{"compound": "Bi₃O₄Cl", "space_group": "C2/c, No. 15", "method": "DFT-LDA", "cell volume V [Å³]": 530.6, "number of atoms in the cell": 32}
{"compound": "InAuAgCa", "space_group": "F-43m, No. 216", "method": "r2SCAN meta-GGA", "unit-cell volume (16 atoms) [Å³]": 340.3, "volume per atom [Å³]": 21.27}
{"compound": "SrCa15Al24O52", "space_group": "R3m", "method": "r2SCAN meta-GGA", "cell volume V (hexagonal axes, 276 atoms) [Å³]": 4104}
{"compound": "In₃P₂As", "space_group": "P3m1, No. 156", "method": "DFT (PBEsol)", "unit cell volume (6 atoms) [Å³]": 157.9}
{"compound": "fcc ruthenium", "method": "DFT (PBEsol)", "cell volume V (4 atoms) [Å³]": 53.54}
{"compound": "Cr3Si-type triniobium aluminide", "method": "r2SCAN meta-GGA", "cell volume V [Å³]": 139.3, "number of formula units Z": 2, "volume per atom [Å³]": 17.42}
{"compound": "SnGe₃", "space_group": "P-6m2, No. 187", "method": "PET-OMat-S (machine-learned potential)", "volume of the conventional unit cell [Å³]": 216.3, "number of atoms in the cell": 8}
{"compound": "Al₂GaP₂As", "space_group": "P3m1, No. 156", "method": "PET-MAD-S 1.6+D3(BJ) (machine-learned potential)", "volume of the conventional unit cell [Å³]": 125.5, "number of formula units Z": 1}
{"compound": "Bi3OS3", "space_group": "P63/m", "method": "r²SCAN+rVV10", "cell volume [Å³]": 358.0, "number of formula units Z": 2, "volume per atom [Å³]": 25.57}
{"compound": "Nb₂YK₃O₈", "space_group": "P-3m1, No. 164", "method": "r²SCAN+D3(BJ)-ATM", "cell volume V (Z = 1) [Å³]": 241.6}
{"compound": "Co₆FeMnSi₈", "space_group": "R3, No. 146", "method": "DFT (PBEsol)", "volume of the conventional unit cell (hexagonal axes, Z = 3) [Å³]": 512.9}
{"compound": "Pt₆YSb", "space_group": "P4/mmm, No. 123", "method": "r2SCAN meta-GGA", "unit cell volume (8 atoms) [Å³]": 135.0}
{"compound": "PdRbCsH₄", "space_group": "P-4n2, No. 118", "method": "r2SCAN meta-GGA", "unit cell volume (Z = 2) [Å³]": 320.6}
{"compound": "Ca3La3CdPb", "space_group": "R-3m", "method": "r2SCAN meta-GGA", "cell volume V (hexagonal axes) [Å³]": 791.7, "number of atoms in the cell": 24, "volume per atom [Å³]": 32.99}
{"compound": "RhSrBaO₄", "space_group": "I4mm, No. 107", "method": "DFT (PBEsol)", "volume of the unit cell [Å³]": 197.3, "number of formula units Z": 2, "volume per atom [Å³]": 14.10}
{"compound": "HgCd₂BeS₄", "space_group": "Pm, No. 6", "method": "DFT (PBE)", "unit-cell volume (Z = 1) [Å³]": 182.6}
{"compound": "C₅SiN₈", "space_group": "R-3m, No. 166", "method": "DFT (PBEsol)", "unit-cell volume (hexagonal axes, 42 atoms) [Å³]": 282.9}
{"compound": "Ag₂MgBa", "space_group": "Pmmn, No. 59", "method": "r2SCAN meta-GGA", "cell volume V (Z = 2) [Å³]": 230.2}
{"compound": "YKP₂S₆", "space_group": "P-1, No. 2", "method": "r2SCAN meta-GGA", "cell volume V [Å³]": 481.6, "number of formula units Z": 2}
{"compound": "Pb2TeS", "space_group": "R-3m", "method": "r²SCAN+rVV10", "conventional cell volume (hexagonal axes) [Å³]": 360.5, "number of formula units Z": 3, "volume per atom [Å³]": 30.04}
{"compound": "W3ZrTi2N6", "space_group": "P4/mmm", "method": "HSE06 hybrid DFT", "unit cell volume [Å³]": 120.6, "number of atoms in the cell": 12}
{"compound": "NbCr₃O₈", "space_group": "P2, No. 3", "method": "r²SCAN+U", "unit cell volume [Å³]": 120.6, "number of atoms in the cell": 12, "volume per atom [Å³]": 10.05}
{"compound": "Rh₃PtLi₃O₈", "space_group": "R-3m, No. 166", "method": "r2SCAN meta-GGA", "unit cell volume (hexagonal axes) [Å³]": 459.0, "number of formula units Z": 3}
{"compound": "LiV2Mo4N8", "space_group": "Pbam", "method": "r2SCAN meta-GGA", "unit cell volume [Å³]": 291.0, "number of formula units Z": 2, "volume per atom [Å³]": 9.700}
{"compound": "Ru₄Sr₂SiGe₃", "space_group": "Amm2, No. 38", "method": "HISS", "unit cell volume (20 atoms) [Å³]": 376.9}
{"compound": "SnSi₇", "space_group": "P3m1, No. 156", "method": "MACE-MPA-0 (machine-learned potential)", "volume of the unit cell [Å³]": 177.7, "number of formula units Z": 1}
{"compound": "Cd2SSe", "space_group": "P-4m2", "method": "Stillinger-Weber (force field)", "unit cell volume [Å³]": 104.9, "number of atoms in the cell": 4}
{"compound": "PbK₄I₆", "space_group": "Pbam, No. 55", "method": "DFT (PBE)", "volume of the unit cell [Å³]": 969.7, "number of formula units Z": 2}
{"compound": "L12 ZnPt₃", "method": "DFT (PBE)", "volume of the unit cell (Z = 1) [Å³]": 60.61}
{"compound": "stannite GaZn₂CuSe₄", "method": "HSE06 hybrid DFT", "unit cell volume [Å³]": 362.6, "number of formula units Z": 2, "volume per atom [Å³]": 22.66}
{"compound": "PrHIBr", "space_group": "P-3m1, No. 164", "method": "r²SCAN+rVV10", "volume of the conventional unit cell [Å³]": 213.8, "number of atoms in the cell": 8}
{"compound": "Mg2VSe4F", "space_group": "P21/m", "method": "r²SCAN+rVV10", "volume of the unit cell (Z = 2) [Å³]": 311.8}